DFT results

[r²SCAN+rVV10] Ga2PdBr4Cl4 in C2/m: E_above_hull = 1 meV atom⁻¹, cohesive energy Ec = 2.96 eV atom⁻¹, density ρ = 3.77 g cm⁻³
[DFT-r2SCAN] U3PdNa4N8 in C2/m: E_above_hull = 68 meV atom⁻¹, cohesive energy Ec = 4.86 eV atom⁻¹, density ρ = 7.45 g cm⁻³, SOC-corrected formation energy = -0.960 eV atom⁻¹
[r²SCAN+U] PuCeNa2Br8 in P2/m: E_above_hull = 29 meV atom⁻¹, density ρ = 4.28 g cm⁻³
[DFT-r2SCAN] V2YYbO8 in I-4m2: E_above_hull = 1 meV atom⁻¹, cohesive energy Ec = 6.37 eV atom⁻¹, density ρ = 5.20 g cm⁻³, SOC-corrected formation energy = -3.193 eV atom⁻¹
[DFT-r2SCAN] RbGaSe2O8 in C2/m: E_above_hull = 0.0 meV atom⁻¹, cohesive energy Ec = 3.85 eV atom⁻¹, density ρ = 3.99 g cm⁻³
[DFT-r2SCAN] CoMgCsH6 in P312: E_above_hull = 0.0 meV atom⁻¹, cohesive energy Ec = 2.62 eV atom⁻¹, density ρ = 3.10 g cm⁻³
[r²SCAN+rVV10] ThLiCsS3 in Cmcm: E_above_hull = 0.0 meV atom⁻¹, cohesive energy Ec = 4.97 eV atom⁻¹, density ρ = 4.60 g cm⁻³, SOC-corrected formation energy = -1.975 eV atom⁻¹
[DFT-r2SCAN] Mg2V2O7 in C2/c: E_above_hull = 9 meV atom⁻¹, cohesive energy Ec = 5.74 eV atom⁻¹, density ρ = 2.98 g cm⁻³ [expt.: Mg2V2O7 (triclinic, P-1): density = 3.1 g/cm³]
[r²SCAN+rVV10] InPbRbCl6 in P-31c: E_above_hull = 47 meV atom⁻¹, cohesive energy Ec = 3.24 eV atom⁻¹, density ρ = 3.51 g cm⁻³, SOC-corrected formation energy = -1.601 eV atom⁻¹
[DFT-r2SCAN] Ba4Sm2Cu2O9 in P-4n2 (remark: 4f levels left out): E_above_hull = 0.0 meV atom⁻¹, density ρ = 6.81 g cm⁻³, M_tot (excl. 4f) = 0.00 μB per formula unit
[r²SCAN+rVV10] GaCdSbSe in R3m: E_above_hull = 13 meV atom⁻¹, cohesive energy Ec = 2.92 eV atom⁻¹, density ρ = 5.59 g cm⁻³, SOC-corrected formation energy = -0.452 eV atom⁻¹
[r²SCAN+rVV10] FrCl4 in P21/c: E_above_hull = 14 meV atom⁻¹, density ρ = 3.75 g cm⁻³, SOC-corrected formation energy = -1.074 eV atom⁻¹
[r²SCAN+rVV10] Rb5Te2Cl2 in Cmce: E_above_hull = 73 meV atom⁻¹, cohesive energy Ec = 2.89 eV atom⁻¹, density ρ = 3.54 g cm⁻³, SOC-corrected formation energy = -1.577 eV atom⁻¹
[r²SCAN+rVV10] Ba3CeZrS6 in R-3c: E_above_hull = 0.0 meV atom⁻¹, cohesive energy Ec = 5.59 eV atom⁻¹, density ρ = 4.66 g cm⁻³
[r²SCAN+rVV10] Fr2NaCmI6 in Fm-3m: E_above_hull = 2 meV atom⁻¹, density ρ = 5.37 g cm⁻³, total magnetic moment = 7 μB per formula unit, SOC-corrected formation energy = -1.610 eV atom⁻¹
[DFT-r2SCAN] RbPtO2 in Cmcm: E_above_hull = 10 meV atom⁻¹, cohesive energy Ec = 4.08 eV atom⁻¹, density ρ = 5.93 g cm⁻³, SOC-corrected formation energy = -1.058 eV atom⁻¹